Computed values

DFT-PBE predicts that V4TiSi3 in No. 140 has a unit cell volume (Z = 4) of 429.5 Å³.
DFT-r2SCAN predicts that CuBiOSe in No. 129 has a unit-cell volume (8 atoms) of 138.6 Å³ and a volume per atom of 17.33 Å³.
r²SCAN+rVV10 gives C11H12O5 in No. 1 a unit-cell volume of 236.9 Å³ and a number of atoms in the cell of 28.
DFT-PBE predicts that Sn2Rb2Cl3I3 in No. 47 has a cell volume of 422.3 Å³ and a number of formula units Z of 1.
MS2 predicts that CuPt-ordered Ga2PAs has a unit-cell volume (hexagonal axes) of 254.6 Å³ and a number of formula units Z of 3.
DFT-PBE predicts that Zn6SeS2Te3 in No. 157 has a unit cell volume (12 atoms) of 303.7 Å³.
optB88-vdW predicts that AuCs in No. 221 has a unit-cell volume (Z = 1) of 75.12 Å³.
PET-OMAD-S (machine-learned potential) predicts that simple cubic As has a volume of the unit cell of 19.55 Å³ and a number of atoms in the cell of 1.
DFT-PBEsol predicts that K3As in P63/mmc has a unit cell volume of 292.4 Å³ and a number of atoms in the cell of 8.
DFT-PBE predicts that NiBe in No. 221 has a volume of the unit cell of 17.80 Å³, a number of atoms in the cell of 2 and a volume per atom of 8.898 Å³.
DFT-r2SCAN predicts that Rh4NiY2As3 in No. 115 has a cell volume (10 atoms) of 170.3 Å³.
r²SCAN+rVV10 predicts that LiF2H in No. 166 has a volume of the unit cell (hexagonal axes) of 97.14 Å³ and a number of formula units Z of 3.
PBE+D3 gives InAlC in F-43m a unit-cell volume (12 atoms) of 199.8 Å³.
DFT-PBEsol gives Sr2P2O7 in No. 12 a unit cell volume of 322.6 Å³ and a number of formula units Z of 2.
MACE-MPA-0 (machine-learned potential) predicts that LaFe2Ga in P63/mmc has a unit cell volume (8 atoms) of 156.0 Å³ and a volume per atom of 19.49 Å³.
BLYP predicts that half-Heusler RhZrSb has a unit cell volume of 268.1 Å³ and a number of formula units Z of 4.
r²SCAN+D3(BJ) predicts that alpha-As2Te3 in No. 12 has a cell volume of 581.7 Å³ and a number of atoms in the cell of 20.
DFT-r2SCAN gives Sc2Hf2Pd9Pt3 in C2/m a volume of the unit cell of 505.5 Å³, a number of atoms in the cell of 32 and a volume per atom of 15.80 Å³.
PET-OMAD-S (machine-learned potential) predicts that AlW2N in No. 194 has a volume of the unit cell of 101.1 Å³ and a number of atoms in the cell of 8.
DFT-PBEsol gives B2AlSb3 in No. 44 a volume of the conventional unit cell (Z = 2) of 255.8 Å³.
DFT-PBEsol predicts that AgCu2F4 in No. 65 (remark: doubtful: it relaxed to a cell whose proportions differ from the given one's by over 8%) has a unit cell volume (Z = 2) of 175.5 Å³.
r²SCAN+rVV10 predicts that GaZnAgTe3 in No. 122 has a volume of the unit cell (Z = 8) of 1417 Å³.
r²SCAN+rVV10 predicts that Bi2PbCd in No. 123 has a unit cell volume (4 atoms) of 115.4 Å³.
DFT-r2SCAN gives D03 Mg3Pr a volume of the conventional unit cell (16 atoms) of 410.7 Å³.